Mg2Ni in I4/mcm was studied in LDA, where its unit cell volume (Z = 4) equals 193.1 Å³.

Within GFN1-xTB (tight binding), AlGaP₂ in Cm is found to have a unit cell volume of 175.4 Å³ and a number of formula units Z of 2.